Computed values

With PBEsol, with the gap widened to HSE06's, we obtain for YAg₃Se₃ (yttrium silver selenide) (R3̄, no. 148) (carriers: electrons) an electronic permittivity with the gap widened to HSE06's of 8.2 and a static permittivity with the gap widened to HSE06's of 18.5.
Calculations on AlSi₂P (R3m, no. 160) (carriers: electrons) with PBEsol, with the gap widened to HSE06's yield an electronic permittivity with the gap widened to HSE06's of 9.7 and a static permittivity with the gap widened to HSE06's of 10.7.